At the r2SCAN meta-GGA level, Nb3ZrB4 in Pmm2 shows an energy above hull of 27 meV/atom, a cohesive energy of 7.04 eV/atom, a states at Fermi level of 0.24 per eV per atom, an unenhanced Sommerfeld coefficient of 4.56 mJ/(mol K²) and a density of 7.20 g/cm³.